First-principles data

Crystal; Space group; Theory; Result
BaInMoF₆; P-3, No. 147; r2SCAN+U; largest local spin moment inside an integration sphere 1.74 μ_B
HfCoSn; F-43m; DFT-r2SCAN; largest local spin moment inside an integration sphere 1.02 μ_B
Cu3Sn(PO4)4; Pm; DFT-r2SCAN; largest local spin moment inside an integration sphere 0.63 μ_B
BaCo₂(PO₄)₂; P2₁/c, No. 14; r2SCAN+U; "largest local spin moment inside an integration sphere 2.55 μ_B; mean spin-splitting energy over the uppermost 1 eV of the occupied bands 0.020 eV; average spin splitting in the lowest 1 eV of unoccupied states 0.008 eV; altermagnetic stabilisation energy, min E_other − min EAM 0.0 meV per magnetic atom"